At the r2SCAN level, Li2PtSi (P63/mmc) shows a volume per atom of 15.6 Å3/atom.